Computed values

Compound  Symmetry  Method  Result
Li4Pa3HfSe8  #166  r2SCAN meta-GGA  zz component of the Hf electric-field-gradient tensor in its principal axis system -2.89 ×10²¹ V/m²; EFG asymmetry parameter η at the Hf site 0.00; magnitude of the Hf quadrupole coupling constant 235 MHz; highest Hf NQR frequency 50.4 MHz
La3AgN  #62  r2SCAN+rVV10  zz component of the Ag electric-field-gradient tensor in its principal axis system 0.70 ×10²¹ V/m²; EFG asymmetry parameter η at the Ag site 0.85; zz component of the N electric-field-gradient tensor in its principal axis system -0.73 ×10²¹ V/m²; EFG asymmetry parameter η at the N site 0.08; magnitude of the N quadrupole coupling constant 0.361 MHz; highest N NQR frequency 0.278 MHz